[a fit to the RPA's screening (on r2SCAN's bands)] BeSeO4 (C2221): range-separation parameter = 1.41 Å⁻¹
[r2SCAN+U] monoclinic Ca₃CmTi₄O₁₂ (Pm): net magnetic moment = 6 μB per formula unit, net magnetization = 0.31 T, degree of spin polarisation at the Fermi energy = -99 %
[r2SCAN+U+rVV10] NiHfCl6 (P-31c), at 300 K: 50% quantile of the κL-weighted phonon frequency distribution = 38 1/cm, 90% quantile of the κL-weighted phonon frequency distribution = 75 1/cm
[DFT (r2SCAN)] orthorhombic BaMgSn₂ (Pnma): ΔEf = -0.57 eV atom⁻¹